DFT results

PBEsol, quasi-harmonic to first order, at constant pressure, with the electrons' part, if any gives Zr6FeGa2 (space group P-62m) a C_p at 300 K (PBEsol) of 224.1 J/(mol K). PBEsol, quasi-harmonic to first order, at constant pressure, with the electrons' part, if any gives Y2Al2Sn3 (space group C2/m, #12) a C_p at 300 K (PBEsol) of 171.5 J/(mol K). PBEsol, quasi-harmonic to first order, at constant pressure, with the electrons' part, if any predicts that hafnium tin carbide MAX phase (Hf2SnC) has a C_p at 300 K (PBEsol) of 87.6 J/(mol K). PBEsol, quasi-harmonic to first order, at constant pressure, with the electrons' part, if any gives ordered Zr0.5Ti2.5N2 (space group C2/m, #12) a C_p at 300 K (PBEsol) of 98.5 J/(mol K).